Simulation summary

| crystal | space group | system | functional | remark | result |
|---|---|---|---|---|---|
| D019 MgCd<sub>3</sub> | - | neutral Mg monovacancy, Mg-rich chemical potentials | r²SCAN | - | defect formation energy without geometry optimisation 0.45 eV |
| Hg3Tl2S2 | Cmmm | - | r2SCAN+rVV10 | - | volume per atom 30.1 Å^3/atom |
| Pu<sub>2</sub>Br<sub>8</sub>F | C2/m, no. 12 | - | r2SCAN+rVV10 | - | magnitude of the spin contribution to the plutonium magnetic moment in the presence of SOC 3.45 μB; net spin moment with SOC 6.75 μB per formula unit |
| Sc2Pd6B | R-3m | - | r²SCAN | - | Sc 3d partial density of states at the Fermi level per eV per Sc atom 0.29; Pd 4d partial density of states at the Fermi level per eV per Pd atom 0.19; B 2p partial density of states at the Fermi level per eV per B atom 0.50 |
| zinc germanate | R-3, no. 148 | absolute temperature 300 K | r²SCAN | - | force from third-order IFCs as % of that from second-order IFCs at classical thermal displacements 17; Γ<sub>4ph</sub> as a percentage of Γ<sub>total</sub> for heat-carrying phonons 12; percentage contribution of tunneling to thermal conductivity 12 |
| cesium sodium gadolinium chloride double perovskite | - | - | an estimate of Ce³⁺'s light (r2SCAN+U ΔSCF and a learned potential's force constants, scaled to measurement) | - | estimated E<sub>em</sub> (Ce³⁺, 5d→4f) 3.47 eV |
| CuSn(PO<sub>4</sub>)<sub>2</sub> | P2<sub>1</sub>/m, no. 11 | - | HSE06 | - | calculated lowest direct bandgap 4.32 eV; calculated band gap including spin-orbit coupling 4.30 eV |
| Sb<sub>4</sub>GaN<sub>4</sub>As | I-4m2, no. 119 | - | MS0 | - | volume per atom 17.9 Å^3/atom |
| Rh<sub>0.767</sub>Co<sub>0.233</sub>Al | Pm-3m, no. 221 | random solid solution | r²SCAN | - | mean absolute spin magnetic moment within Co atomic spheres 0.98 μB |
| Ti<sub>2</sub>CrRu | P4/mmm, no. 123 | - | r²SCAN | - | unscreened free-carrier plasma energy ħω_p 4.95 eV; lowest bare plasma energy over all polarisations 4.77 eV; first (lowest) plasmon energy 10.15 eV; solar absorptivity of the opaque material 44 %; visible light transmittance of a 10 nm film 16 %; hyperbolic window width 0.00 eV |
| C14H12AgN3O5 | P-1, no. 2 | - | r2SCAN+rVV10 | - | calculated lowest direct bandgap 2.48 eV |
| Mn<sub>3</sub>PtTe<sub>8</sub> | R-3m, no. 166 | - | r2SCAN with spin–orbit coupling | - | m<sub>L</sub>(Mn) with spins along the a direction 0.046 μB |
| Ti<sub>2</sub>SnS<sub>4</sub> | C2/m, no. 12 | - | r²SCAN | - | average imaginary part of the interband relative permittivity (800–2500 nm) 13 |
| Zr<sub>6</sub>FeRh<sub>5</sub> | Cmmm, no. 65 | - | r²SCAN | - | net magnetization 0.00 μ_B/atom |
| Li<sub>2</sub>PrDyO<sub>2</sub>Se<sub>2</sub> | P4mm, no. 99 | - | r²SCAN | - | CB1–CB2 separation 0.31 eV; hole effective mass 0.78 m_0; m<sub>h</sub>* (DOS) 3.8 m_0; effective density of states in the valence band at 300 K 1.9e+20 cm⁻³ |
| La<sub>5</sub>P<sub>4</sub>S | C2/m, no. 12 | - | LDA | - | density of states within about 0.4 eV of the Fermi energy 0.218 states/eV per atom |
| Co<sub>4</sub>Ni<sub>7</sub>Pt | P-1, no. 2 | - | r²SCAN | - | bare plasma frequency ω<sub>pl</sub> 5.60 eV; rms band velocity at the Fermi level 4.00 ×10⁵ m/s; product of resistivity and mean free path 8.61 ×10⁻¹⁶ Ω m²; min. plasma freq. 5.41 eV; maximum Drude plasma frequency 5.85 eV; figure of merit ρλ along the optimal transport axis 7.43 ×10⁻¹⁶ Ω m² |
| ZrTe<sub>3</sub> (001)/MgV<sub>2</sub>O<sub>6</sub> (001) interface | - | - | r2SCAN+rVV10 | this method failed a lab check: work of separation | interface separation energy 0.253 J/m2 |
| Bi<sub>2</sub>VO<sub>5</sub> | C2/c, no. 15 | - | r2SCAN+U | the magnetic order is undecided | largest local moment 0.69 μB; magnetization 0.10 T; energy advantage of parallel spin alignment over the best alternative arrangement 0.0 meV per magnetic atom |
| MoMnP | Pnma, no. 62 | - | r²SCAN | - | bare plasma frequency ω<sub>pl</sub> 2.55 eV; rms band velocity at the Fermi level 2.72 ×10⁵ m/s; product of resistivity and mean free path 22.4 ×10⁻¹⁶ Ω m²; min. plasma freq. 1.97 eV; maximum Drude plasma frequency 2.83 eV; figure of merit ρλ along the optimal transport axis 19.0 ×10⁻¹⁶ Ω m² |
| Na<sub>2</sub>InSbSe<sub>4</sub> | P2/m, no. 10 | - | r2SCAN+rVV10 | - | magnitude of the Sb quadrupole coupling constant 15.4 MHz; highest zero-field quadrupole resonance frequency of the Sb nuclei 4.47 MHz |
| GeAsTe3 | P-31m | - | r2SCAN+rVV10 | - | heat of formation -0.02 eV/atom |
| Al<sub>5</sub>C<sub>3</sub>N | P6<sub>3</sub>/mmc, no. 194 | - | HSE06 | - | BTE-calculated κ<sub>latt</sub> in the direction of easiest heat flow at 300 K (DFT-HSE06) 17.89 W/mK |
| BaCuBi2 | Cmcm | - | r2SCAN+rVV10 | - | Fermi-level density of states 0.34 per eV per atom |